## intermetallic CaTiNbIr2 (I-4m2)
revTPSS results
unit cell volume: 198.1 Å³
number of atoms in the cell: 10

## Sr2HfZrO6 (strontium hafnium zirconium oxide) (Fm-3m)
PBEsol results
unit cell volume: 557.4 Å³
number of formula units Z: 4

## PdInF6 (palladium indium fluoride) (P21/c)
PET-MAD-S 1.6 (machine-learned potential) results
unit cell volume (Z = 2): 217.0 Å³
volume per atom: 13.56 Å³

## Bi5Sb3O14 (P-1)
r2SCAN results
volume of the conventional unit cell (Z = 1): 339.1 Å³

## intermetallic MoCu (R-3m)
EAM (force field) results
unit-cell volume (hexagonal axes): 91.42 Å³
number of formula units Z: 3

## In3AlSbAs3 (R3m)
PBEsol results
cell volume (hexagonal axes): 681.4 Å³
number of formula units Z: 3

## CuAg3Br4Cl4 (C2/m)
rVV10 results
volume of the conventional unit cell: 622.1 Å³
number of formula units Z: 2

## BaSnTi2O6 (Amm2)
r2SCAN results
unit cell volume (Z = 2): 257.9 Å³
volume per atom: 12.90 Å³

## CaMgS2 (calcium magnesium sulfide) (P4/mmm)
HSE06 results
unit cell volume: 82.15 Å³
number of atoms in the cell: 4

## Na4Pt2O (sodium platinum oxide) (I4/mmm)
r2SCAN results
cell volume V: 221.6 Å³
number of formula units Z: 2
volume per atom: 15.83 Å³

## intermetallic KGaSn (P63/mmc)
BEEF-vdW results
unit cell volume: 213.2 Å³
number of formula units Z: 2

## intermetallic NbV6Mo2 (C2/m)
r2SCAN results
cell volume V (18 atoms): 257.9 Å³
volume per atom: 14.33 Å³